Calculated properties

Formula & Symmetry & Case & Method & Remark & ω$_{max}$(Γ) [cm⁻¹] \\
\hline
orthorhombic SnZn$_2$Zr$_2$ & Cmmm & - & DFT (PBEsol) & without LO-TO splitting & 259 \\
orthorhombic Mo$_5$Ta & Cmmm & under an applied pressure of 5 GPa & PET-OMat-S (machine-learned potential) & without LO-TO splitting & 265 \\
tetragonal NiAu$_2$Sr$_2$O$_2$Se$_2$ & I4/mmm & using the Sr$_2$Ag$_2$NiO$_2$Se$_2$ cell parameters & DFT (PBEsol) & without LO-TO splitting & 424 \\
orthorhombic strontium magnesium fluoride & Cmc2$_1$ & - & r2SCAN+rVV10 & without LO-TO splitting & 534 \\
tetragonal Ga$_2$ZnCuLa & I$\bar{4}$m2 & - & DFT (PBEsol) & without LO-TO splitting & 215 \\
triclinic Sn$_2$FeMgO$_6$ & P1 & - & r2SCAN+U & without LO-TO splitting & 633 \\
orthorhombic Ga$_3$InNP$_2$As & Pmm2 & - & DFT (PBEsol) & without LO-TO splitting & 548 \\
BeAg2GeTe4 & #121 & keeping the BeAg2SnTe4 lattice & DFT (r2SCAN) & without LO-TO splitting & 396 \\